We ran r²SCAN on Al$_{5}$CuSe$_{8}$ (P$\bar{4}$2m) and found that its DOS effective mass m$_{d}$* of the conduction band is 0.25 m₀, its CB effective density of states at 300 K is 3.1e+18 cm^-3, its energy separation to the next conduction band is 0.07 eV, its m$_{h}$* is 1.5 m₀, its m$_{h}$* (DOS) is 4.7 m₀ and its effective density of states at the valence band edge at 300 K is 2.6e+20 cm^-3.
We ran r²SCAN on CuNiSi (P6$_{3}$/mmc) (remark: metallic, and in good metals electrons carry most of the heat) and found that its Pugh's ratio B/G is 3.22, its v$_{l}$ is 6.06 km/s, its transverse elastic wave velocity v$_{t}$ is 2.84 km/s, its average elastic wave velocity v$_{m}$ is 3.20 km/s, its Debye temperature is 426 K and its κ$_{min}$ is 1.3 W m-1 K-1.
When CaAg6Sn2 (P4/mmm) is calculated with r²SCAN, the enthalpy of formation is -0.13 eV per atom.
We ran r²SCAN+rVV10 on C6H7O3F (P1) and found that its valence-band separation E$_{v1}$ − E$_{v2}$ is 0.38 eV.
When P$_{5}$Rh$_{6}$Sr$_{2}$ (I4/mmm) is calculated with r²SCAN, the elastic stiffness constant C$_{11}$ is 235 GPa, the elastic stiffness constant C$_{12}$ is 113 GPa, the elastic stiffness constant C$_{13}$ is 64.5 GPa, the elastic stiffness constant C$_{33}$ is 115 GPa, the elastic stiffness constant C$_{44}$ is 29.0 GPa and the elastic stiffness constant C$_{66}$ is 123 GPa.
When tetragonal Nb$_{4}$N$_{5}$(001)/hexagonal aluminum nitride (10$\bar{1}$0) is calculated with r²SCAN+rVV10 with HSE06 band edges (remark: this method failed a lab check: a barrier's change between two metals on one substrate), the Schottky barrier to the conduction band is 2.58 eV and the Schottky barrier to the valence band is 3.06 eV.
When a neutral Co-on-Ga antisite (8-fold site) in FeCo4Ga3 (P4/mmm) (32-atom cell) is calculated with r²SCAN+rVV10 (remark: doubtful), the total magnetic moment per cell is 29.71 μ_B.
When tetragonal TlS (I4/mcm) is calculated with r²SCAN with spin–orbit coupling (remark: The undoped crystal's own electrons and holes change the coefficient by 10 μV/K or more up to 10¹⁸ per cm³ at 600 K and up to 10¹⁹ at 900 K, and the second set's often at heavier doping and lower temperature too. Those values, of which some even have their sign reversed, hang on the gap, and on giving electrons and holes the same relaxation time. r2SCAN usually makes a gap too narrow. HSE06 gives these bands a gap of 1.04 eV), the a-axis Seebeck coefficient α$_{a}$ (undoped, T = 300 K) is -54 uV/K, the a-axis Seebeck coefficient α$_{a}$ (undoped, T = 600 K) is -44 uV/K, the a-axis Seebeck coefficient α$_{a}$ (undoped, T = 900 K) is -33 uV/K, the undoped c-axis Seebeck coefficient at 300 K is -767 uV/K, the undoped c-axis Seebeck coefficient at 600 K is -451 uV/K and the undoped c-axis Seebeck coefficient at 900 K is -339 uV/K.
We ran r²SCAN on F$_{8}$O$_{5}$Y$_{6}$ (C222) and found that its average QTAIM charge of Y is 2.31 e, its average QTAIM charge of O is -1.44 e and its average QTAIM charge of F is -0.83 e.
We ran r²SCAN on the (312) surface of ZrMo7 (P4/mmm) and found that its electron work function is 3.87 eV.
When glassy Se$_{0.71}$Sb$_{0.15}$Si$_{0.14}$ is calculated with r²SCAN+rVV10 (remark: a learned potential made the glass; this method failed its lab check; its conductivities tend to be low), the thermal conductivity at 300 K from Allen-Feldman theory is 0.131 W m-1 K-1 and the thermal diffusivity coefficient at 300 K is 0.104 mm²/s.
When BaCu$_{2}$F$_{2}$S$_{2}$Sr (P4mm) is calculated with r²SCAN, the maximum e$_{33}$ over all directions is 0.21 C/m², the largest longitudinal piezoelectric charge coefficient is 2.0 pC/N, the max. shear d coefficient is 4.1 pC/N, the hydrostatic piezoelectric strain coefficient (magnitude) is 2.0 pC/N, the piezoelectric voltage constant g$_{33}$ maximized over crystal orientation is 17.1 mV m/N and the maximum k_t² is 0.3 %.
We ran PET-OMat-S (machine-learned potential) on Cr3Co4 (I4/mmm) (remark: doubtful: it relaxed to a cell whose proportions differ from the given one's by over 8%) and found that its single-crystal elastic constant C11 is 191.0 GPa, its single-crystal elastic constant C12 is 203.2 GPa, its single-crystal elastic constant C13 is 134.7 GPa, its single-crystal elastic constant C33 is 232.8 GPa and its single-crystal elastic constant C44 is 32.94 GPa.
When Br$_{2}$ILi (P6$_{3}$/mmc) is calculated with WC, the cell volume per atom is 30.7 A^3/atom.
When N$_{4}$Na$_{2}$UZr (P2/m) is calculated with r²SCAN shifted to the HSE06 gap, the calculated absorption threshold measured from the band-gap energy is 0.19 eV, the photon energy hν at the 10 per micron onset of direct absorption is 2.99 eV, the direct-transition absorption coefficient α(589 nm) is 0.00 per μm and the limiting efficiency of a 0.5-micrometre-thick solar cell based on the direct absorption spectrum is 11.4 %.
We ran r²SCAN on AuZnZr$_{4}$ (P4/mmm) and found that its imaginary part of the dielectric constant due to interband transitions at 3 eV is 15 and its imaginary part of the dielectric constant due to interband transitions at 5 eV is 7.9.